First-principles data

r2SCAN predicts that CaIn₈Mn₄ (I4/mmm) has a mean Bader basin volume (Ca) of 15.5 Å³, a mean Bader basin volume (Mn) of 15.9 Å³ and a mean Bader basin volume (In) of 25.2 Å³.

r2SCAN gives Ca2NiZn2 (C2/m) a mean Bader basin volume (Ca) of 15.6 Å³, a mean Bader basin volume (Ni) of 22.7 Å³ and a mean Bader basin volume (Zn) of 27.1 Å³.

r2SCAN predicts that As₂CrRh (Pmc2₁) has a mean Bader basin volume (Cr) of 10.6 Å³, a mean Bader basin volume (Rh) of 15.7 Å³ and a mean Bader basin volume (As) of 18.1 Å³.

r2SCAN gives Al₈Si (I4/mmm) a mean Bader basin volume (Al) of 14.7 Å³ and a mean Bader basin volume (Si) of 22.9 Å³.

r2SCAN+rVV10 gives P₂Se₆TbTl (P2₁) a mean Bader basin volume (Tl) of 29.6 Å³, a mean Bader basin volume (Tb) of 17.2 Å³, a mean Bader basin volume (P) of 14.7 Å³ and a mean Bader basin volume (Se) of 30.5 Å³.

r2SCAN predicts that Ba6PtAu2Zn (R3) has a mean Bader basin volume (Ba) of 39.7 Å³, a mean Bader basin volume (Pt) of 47.0 Å³, a mean Bader basin volume (Au) of 49.5 Å³ and a mean Bader basin volume (Zn) of 54.5 Å³.

r2SCAN predicts that Ca₂Pd₃Pt (R-3m) has a mean Bader basin volume (Ca) of 13.4 Å³, a mean Bader basin volume (Pd) of 20.6 Å³ and a mean Bader basin volume (Pt) of 23.8 Å³.

r2SCAN+rVV10 gives Mg(NH3)(H5BN)2 (P21/c) a mean Bader basin volume (N) of 16.1 Å³, a mean Bader basin volume (H) of 6.8 Å³, a mean Bader basin volume (Mg) of 5.3 Å³ and a mean Bader basin volume (B) of 2.9 Å³.

r2SCAN predicts that La₂MoO₆ (P2₁/c) has a mean Bader basin volume (La) of 18.5 Å³, a mean Bader basin volume (Mo) of 8.2 Å³ and a mean Bader basin volume (O) of 14.9 Å³.

r2SCAN gives As₈HfO₁₈ (C2/c) a mean Bader basin volume (Hf) of 9.7 Å³, a mean Bader basin volume (As) of 12.0 Å³ and a mean Bader basin volume (O) of 14.6 Å³.

r2SCAN predicts that Cr₃Ta₄ (P6/mmm) has a mean Bader basin volume (Ta) of 16.9 Å³ and a mean Bader basin volume (Cr) of 13.5 Å³.

r2SCAN gives Al₂Au₈Ti (C2/m) a mean Bader basin volume (Ti) of 10.2 Å³, a mean Bader basin volume (Au) of 21.4 Å³ and a mean Bader basin volume (Al) of 6.0 Å³.

r2SCAN gives Ca₂N₅NpTa (Cmc2₁) a mean Bader basin volume (Ca) of 12.7 Å³, a mean Bader basin volume (Np) of 15.2 Å³, a mean Bader basin volume (Ta) of 11.2 Å³ and a mean Bader basin volume (N) of 15.7 Å³.

r2SCAN predicts that Zr10Al6O (P-31m) has a mean Bader basin volume (Zr) of 17.7 Å³, a mean Bader basin volume (Al) of 23.4 Å³ and a mean Bader basin volume (O) of 11.5 Å³.

r2SCAN+rVV10 gives Fr2LiH3 (Cmcm) a mean Bader basin volume (Fr) of 44.2 Å³, a mean Bader basin volume (Li) of 4.0 Å³ and a mean Bader basin volume (H) of 18.0 Å³.

r2SCAN+rVV10 predicts that As₂FrS₄ (P-1) has a mean Bader basin volume (Fr) of 38.6 Å³, a mean Bader basin volume (As) of 21.4 Å³ and a mean Bader basin volume (S) of 27.8 Å³.

r2SCAN+U predicts that F₆KRbU (P-31c) has a mean Bader basin volume (Rb) of 27.7 Å³, a mean Bader basin volume (K) of 20.2 Å³, a mean Bader basin volume (U) of 17.9 Å³ and a mean Bader basin volume (F) of 19.3 Å³.

r2SCAN gives Cl₂F₈Rb (C2/m) a mean Bader basin volume (Rb) of 28.2 Å³, a mean Bader basin volume (Cl) of 12.5 Å³ and a mean Bader basin volume (F) of 15.0 Å³.

r2SCAN predicts that AgAu₇Ba₂ (P-4m2) has a mean Bader basin volume (Ba) of 26.0 Å³, a mean Bader basin volume (Ag) of 20.8 Å³ and a mean Bader basin volume (Au) of 24.4 Å³.

r2SCAN predicts that AuBa₆Pd₃ (P2₁/m) has a mean Bader basin volume (Ba) of 34.7 Å³, a mean Bader basin volume (Pd) of 43.9 Å³ and a mean Bader basin volume (Au) of 46.5 Å³.

r2SCAN predicts that Li4RhO4 (P-1) has a mean Bader basin volume (Li) of 3.1 Å³, a mean Bader basin volume (Rh) of 11.3 Å³ and a mean Bader basin volume (O) of 16.8 Å³.

r2SCAN gives Ge₆Mg₄Rh₇ (Im-3m) a mean Bader basin volume (Mg) of 5.7 Å³, a mean Bader basin volume (Rh) of 19.3 Å³ and a mean Bader basin volume (Ge) of 17.5 Å³.

r2SCAN predicts that In₄MgPt₂ (R-3m) has a mean Bader basin volume (Mg) of 8.3 Å³, a mean Bader basin volume (Pt) of 28.2 Å³ and a mean Bader basin volume (In) of 23.8 Å³.

r2SCAN gives Ca₈Pd₅Pt (I-4) a mean Bader basin volume (Ca) of 14.7 Å³, a mean Bader basin volume (Pd) of 37.0 Å³ and a mean Bader basin volume (Pt) of 38.8 Å³.

r2SCAN gives Co₂SnTi₂ (Cmmm) a mean Bader basin volume (Ti) of 10.7 Å³, a mean Bader basin volume (Co) of 15.2 Å³ and a mean Bader basin volume (Sn) of 25.6 Å³.

r2SCAN+rVV10 gives InSb₃ (Amm2) a mean Bader basin volume (In) of 24.2 Å³ and a mean Bader basin volume (Sb) of 31.3 Å³.

r2SCAN+rVV10 gives C₆H₅FN₂O (P2₁/c) a mean Bader basin volume (C) of 9.5 Å³, a mean Bader basin volume (H) of 5.2 Å³, a mean Bader basin volume (O) of 16.5 Å³, a mean Bader basin volume (N) of 13.6 Å³ and a mean Bader basin volume (F) of 15.8 Å³.

r2SCAN gives Al₄Ge₄KNa₃O₁₆ (P2₁) a mean Bader basin volume (K) of 20.5 Å³, a mean Bader basin volume (Na) of 9.0 Å³, a mean Bader basin volume (Al) of 3.5 Å³, a mean Bader basin volume (Ge) of 7.8 Å³ and a mean Bader basin volume (O) of 18.0 Å³.

r2SCAN predicts that B₂Mo₂Os (Pnnm) has a mean Bader basin volume (Mo) of 12.1 Å³, a mean Bader basin volume (Os) of 16.2 Å³ and a mean Bader basin volume (B) of 7.6 Å³.

r2SCAN predicts that La₂NiPdSb₂ (P-6m2) has a mean Bader basin volume (La) of 22.7 Å³, a mean Bader basin volume (Ni) of 19.1 Å³, a mean Bader basin volume (Pd) of 23.3 Å³ and a mean Bader basin volume (Sb) of 30.3 Å³.

r2SCAN predicts that Y2NiPt (Pmc21) has a mean Bader basin volume (Y) of 16.1 Å³, a mean Bader basin volume (Ni) of 22.9 Å³ and a mean Bader basin volume (Pt) of 29.6 Å³.

r2SCAN+U predicts that CuMg₂Nb₂O₈ (C2/c) has a mean Bader basin volume (Cu) of 9.1 Å³, a mean Bader basin volume (Mg) of 4.7 Å³, a mean Bader basin volume (Nb) of 9.3 Å³ and a mean Bader basin volume (O) of 13.4 Å³.